DFT results

compound  space group  functional  result
Sb2S3  C2/m  PBE+D3(BJ)  cell volume V 476.6 Å³; number of formula units Z 4; volume per atom 23.83 Å³
Si₂Sb₃AsO₁₄  #143  SevenNet-0 (machine-learned potential)  cell volume V (20 atoms) 295.1 Å³
SrAgAl₆  #123  PBEsol  cell volume V 162.8 Å³; number of formula units Z 1
LiRuO₃  #12  MACE-MPA-0 (machine-learned potential)  cell volume V (Z = 4) 218.0 Å³
Ca2Al2O5  Ima2  r2SCAN  cell volume V (Z = 4) 406.1 Å³
Sr₂Au₃Bi  #44  r2SCAN  cell volume V 332.6 Å³; number of formula units Z 2
HfTiSi₄  #51  PET-OMat-S (machine-learned potential)  cell volume V (12 atoms) 185.0 Å³
WNi₆Sb  #11  r2SCAN  cell volume V (16 atoms) 193.0 Å³